First-principles data

MEAM (force field) gives manganese (Mn) [Fmmm] (remark: doubtful) a unit cell volume of 49.87 Å³ and a number of atoms in the cell of 4.
PBE predicts that Al5Ga3P7Sb [Cm] has a volume of the conventional unit cell (32 atoms) of 700.3 Å³.